InAu3Ca3 (space group Pnma) by DFT (r2SCAN) -> total spin moment per formula unit 0.00 μB
Sc9K2CsTe12 (space group C2/m) by r2SCAN+rVV10 -> total magnetic moment 0.00 μB/formula unit